| compound | symmetry | system | functional | remark | result |
|---|---|---|---|---|---|
| rhombohedral KNbO3 | R3m | - | r²SCAN | - | K 3p PDOS per atom integrated over occupied states 6.0; potassium 3p band centre (filled states only, valence band top at zero) -11.12 eV; Nb 4d PDOS per atom integrated over occupied states 2.6; niobium 4d band centre (filled states only, valence band top at zero) -3.49 eV; O 2p PDOS per atom integrated over occupied states 4.9; oxygen 2p band centre (filled states only, valence band top at zero) -2.16 eV |
| Hf₃ZrN (hafnium zirconium nitride) | C2/m | - | r²SCAN | - | cell volume per atom 18.8 Å³ per atom |
| Na₂ThMoO₆ (sodium thorium molybdenum oxide) | Cmc2₁ | - | HSE | - | calculated smallest direct band-gap energy E_g,dir 4.38 eV |
| SrIn₂UCl₈ (strontium indium uranium chloride) | Pmmm | - | r2SCAN+rVV10 | - | formation energy from the elements -1.94 eV per atom |
| SrCaZnP2 | Cmc21 | Li on Zn's site | DD-RSH-CAM | - | ε(0/-1) − E_v 0.02 eV; E_c − ε(0/-1) 1.19 eV |
| amorphous Si69Ge31 oxide | - | - | r2SCAN with HSE06's shift | a learned potential made the glass | calculated optical band gap (Tauc) 5.970 eV; n(633 nm) 1.502 |
| Zn4InSn | F-43m | - | r²SCAN | - | total DOS at the Fermi energy calculated with SOC 0.39 per eV per atom |
| glassy 71.8TiO₂-28.2Nb₂O₅ (mol%) | - | - | r2SCAN+rVV10 | a learned potential made the glass | material density 4.15 g/cm^3 |